## Ta3Rh5Sm5Na3O24 in P2_1/m
DFT-r2SCAN results
unit cell volume: 944.0 Å³
number of atoms in the cell: 80

## Ti2SrPbO6 in P4mm
WC results
unit cell volume (Z = 1): 120.7 Å³

## Na3B3Te2O12 in Ia-3d
DFT-r2SCAN results
unit cell volume: 1472 Å³
number of atoms in the cell: 160

## Cs2TeI4Cl2 in C2/m
DFT-r2SCAN results
unit cell volume (18 atoms): 773.5 Å³

## W6Mo in Fmmm
PET-OMat-S (machine-learned potential) results
unit cell volume: 451.3 Å³
number of atoms in the cell: 28

## InZnAu in F-43m
SG4 results
unit cell volume: 245.5 Å³
number of atoms in the cell: 12
volume per atom: 20.46 Å³

## Zr2SrBaO6 in Imm2
rigid-ion Morse (force field) results
unit cell volume: 290.5 Å³
number of formula units Z: 2

## Hf2SbAs in R3m
DFT-r2SCAN results
unit cell volume (hexagonal axes, 12 atoms): 260.0 Å³

## MoLaN3 in R3c
DFT-r2SCAN results
unit cell volume (hexagonal axes, Z = 6): 393.9 Å³

## Na2PdS2 in Cmc21
HSE06+D3 results
unit cell volume (20 atoms): 371.2 Å³

## pyrite-type SnO2 in Pa-3
rigid-ion Morse (force field) results
unit cell volume (Z = 4): 133.3 Å³
volume per atom: 11.11 Å³

## CdNiPtTi in I-4m2
DFT-PBEsol results
unit cell volume (8 atoms): 117.3 Å³
volume per atom: 14.66 Å³

## InPbAsI2 in P-6m2
optB88-vdW results
unit cell volume: 216.5 Å³
number of formula units Z: 1
volume per atom: 43.30 Å³

## Ir2Hf2Ca in I4/mmm
DFT-HSE06 results
unit cell volume (Z = 2): 220.1 Å³

## chalcopyrite AgGaSe2 in I-42d
PET-MAD-S 1.6+D3(BJ) (machine-learned potential) results
unit cell volume: 390.5 Å³
number of formula units Z: 4

## PbFCl-type lanthanum fluoride selenide in P4/nmm
DFT-r2SCAN results
unit cell volume (Z = 2): 123.5 Å³
volume per atom: 20.59 Å³

## Mn3GeH in Pm-3m
DFT-r2SCAN results
unit cell volume: 56.85 Å³
number of formula units Z: 1

## Ga2TeSe2 in I4_1md
HSEsol results
unit cell volume (20 atoms): 563.0 Å³

## WTiS2Te2 in P3m1
optB88-vdW results
unit cell volume (6 atoms): 137.0 Å³

## B20 RuGe in P213
DFT-PBEsol results
unit cell volume (8 atoms): 112.7 Å³

## Sn2Ge3Si7 in Cm
GFN1-xTB (tight binding) results
unit cell volume: 573.4 Å³
number of formula units Z: 2

## SeO2 in Pna21
r2SCAN+rVV10 results
unit cell volume (Z = 4): 172.8 Å³

## aluminium vanadate in Cmcm
DFT-r2SCAN results
unit cell volume (24 atoms): 258.4 Å³

## VCrO3 in R3c
DFT-PBE results
unit cell volume (hexagonal axes): 296.9 Å³
number of atoms in the cell: 30